When CrGeVO6 (P4_2nm) is calculated with r2SCAN+U, the rms displacement at 298 K (O, c) is 0.060 Å and the rms displacement at 298 K (O, perpendicular to c) is 0.069 Å.
When La2O2(CO3) (C2/c) is calculated with r2SCAN meta-GGA, the rms displacement at 298 K (La, a) is 0.072 Å, the rms displacement at 298 K (La, b) is 0.072 Å, the rms displacement at 298 K (La, c) is 0.066 Å, the rms displacement at 298 K (C, a) is 0.090 Å, the rms displacement at 298 K (C, b) is 0.090 Å and the rms displacement at 298 K (C, c) is 0.070 Å.
When NiS2O6F2 (P-3) is calculated with r2SCAN+U+rVV10, the rms displacement at 298 K (Ni, c) is 0.116 Å, the rms displacement at 298 K (Ni, perpendicular to c) is 0.091 Å, the rms displacement at 298 K (S, c) is 0.106 Å, the rms displacement at 298 K (S, perpendicular to c) is 0.095 Å, the rms displacement at 298 K (O, c) is 0.143 Å and the rms displacement at 298 K (O, perpendicular to c) is 0.110 Å.
When Ba6O5F (C2/m) is calculated with r2SCAN meta-GGA, the rms displacement at 298 K (Ba, a) is 0.093 Å, the rms displacement at 298 K (Ba, b) is 0.094 Å, the rms displacement at 298 K (Ba, c) is 0.093 Å, the rms displacement at 298 K (O, a) is 0.112 Å, the rms displacement at 298 K (O, b) is 0.112 Å and the rms displacement at 298 K (O, c) is 0.111 Å.
When CoVO4 (Cmcm) is calculated with r2SCAN+U, the rms displacement at 298 K (Co, a) is 0.054 Å, the rms displacement at 298 K (Co, b) is 0.058 Å, the rms displacement at 298 K (Co, c) is 0.053 Å, the rms displacement at 298 K (V, a) is 0.054 Å, the rms displacement at 298 K (V, b) is 0.056 Å and the rms displacement at 298 K (V, c) is 0.064 Å.
When Ca2BiO2(AsO4) (Cmc2_1) is calculated with r2SCAN meta-GGA, the rms displacement at 298 K (Ca, a) is 0.092 Å, the rms displacement at 298 K (Ca, b) is 0.109 Å, the rms displacement at 298 K (Ca, c) is 0.087 Å, the rms displacement at 298 K (Bi, a) is 0.094 Å, the rms displacement at 298 K (Bi, b) is 0.079 Å and the rms displacement at 298 K (Bi, c) is 0.075 Å.
We ran r2SCAN+rVV10 on Cs2P2S6 (Immm) and found that its rms displacement at 298 K (S, a) is 0.152 Å, its rms displacement at 298 K (S, b) is 0.186 Å and its rms displacement at 298 K (S, c) is 0.158 Å.
When Ca2InVO6 (calcium indium vanadium oxide) (P2_1/c) is calculated with r2SCAN meta-GGA, the rms displacement at 298 K (V, a) is 0.068 Å, the rms displacement at 298 K (V, b) is 0.069 Å, the rms displacement at 298 K (V, c) is 0.066 Å, the rms displacement at 298 K (O, a) is 0.084 Å, the rms displacement at 298 K (O, b) is 0.083 Å and the rms displacement at 298 K (O, c) is 0.085 Å.